Within PET-MAD-S 1.6 (machine-learned potential), Al5P2AsBi2 [I-4m2] is found to have a cell volume V of 505.0 Å³ and a number of atoms in the cell of 20.
orthorhombic NiTaCu2Te4 [Fmm2, #42] was studied in r²SCAN+rVV10, where its cell volume V (32 atoms) equals 811.5 Å³.